First-principles data

Crystal  Symmetry  System  Theory  Remark  Result
C9H10Br3NO  P-1, #2  -  r²SCAN+rVV10  -  V_zz(O) 16.5 ×10²¹ V/m²; oxygen electric field gradient (EFG) asymmetry parameter 0.89; O quadrupolar coupling magnitude 10.2 MHz; highest nuclear quadrupole resonance frequency of oxygen 2.74 MHz; V_zz(N) -10.2 ×10²¹ V/m²; nitrogen electric field gradient (EFG) asymmetry parameter 0.07
Ge8Se7S  P-1, #2  -  r²SCAN+rVV10  -  interlayer distance in the bulk crystal 5.45 Å; shortest interatomic distance between layers 3.41 Å
NaCuIn2Se4  I-4  -  r²SCAN+rVV10  -  mean Bader charge on sodium atoms 0.83 e; mean Bader charge on copper atoms 0.44 e; mean Bader charge on indium atoms 1.12 e; mean Bader charge on selenium atoms -0.88 e
Na3In3RhO8  R-3m, #166  -  r2SCAN  -  In quadrupolar coupling magnitude 155 MHz; highest nuclear quadrupole resonance frequency of indium 25.7 MHz; V_zz(Rh) 20.1 ×10²¹ V/m²; rhodium electric field gradient (EFG) asymmetry parameter 0.00
HgPd3Te4  C2/m, #12  -  r²SCAN+rVV10  -  density 8.43 g/cc; energy above the convex hull of competing phases 88 meV per atom; cohesion energy 3.27 eV atom⁻¹; DOS at E_F 0.57 per eV per atom
CsRbGeF6  P312, #149  -  r2SCAN  -  density of states effective mass for electrons 0.59 m₀; effective density of states in the conduction band at 300 K 1.1e+19 per cm³; energy distance from the lowest conduction band to the next 2.15 eV; hole DOS effective mass 25 m₀; valence-band effective DOS at 300 K 3.2e+21 per cm³; splitting of the top two valence bands 0.00 eV
P2/c zinc tungstate (110)/I4/mmm Ca2ZnN2(001)  -  -  r²SCAN+rVV10 with HSE06 band edges  -  valence band offset of ZnWO4 with respect to Ca2ZnN2 -3.78 eV; conduction band offset of ZnWO4 with respect to Ca2ZnN2 -1.03 eV
Rb2EuF6  P-3m1, #164  -  HSE06  -  calculated electronic band gap 1.97 eV
HfCoIn  Cmcm, #63  -  r2SCAN  -  g(E_F) 0.38 per eV per atom
C15 LuFe2  -  -  r2SCAN  -  g(E_F) 1.01 per eV per atom
CaRhPdGa2  I-4m2, #119  -  r2SCAN  -  Ca 3d partial density of states at the Fermi level per eV per Ca atom 0.32; Rh 4d partial density of states at the Fermi level per eV per Rh atom 0.39; Pd 4d partial density of states at the Fermi level per eV per Pd atom 0.12; Ga 4s partial density of states at the Fermi level per eV per Ga atom 0.058; Ga 4p partial density of states at the Fermi level per eV per Ga atom 0.38
Pa-3 palladium diarsenide (110)/Cmcm potassium cuprate(III) (110) junction  -  -  r²SCAN+rVV10  -  shortest distance across the interface 2.24 Å; interfacial dipole 2.11 eV
MgO  -  zinc interstitial migration, doubly positive  HSE06  this method missed its lab check  3D migration barrier 0.86 eV
SnCd2SSe2  P3m1, #156  -  MACE-MPA-0 (machine-learned potential)  -  formation energy per atom -0.47 eV atom⁻¹
Ca4Ag2AuZn  R-3m, #166  -  r2SCAN  -  modulus of rigidity 15.4 GPa; Young's modulus (Y) 41.4 GPa; Poisson ratio 0.34; density 5.43 g/cc; bulk modulus (K) 43.3 GPa; universal anisotropy 0.02
K3LaEr2S6  C2/m  -  r²SCAN+rVV10  -  V/N 26.1 Å³ per atom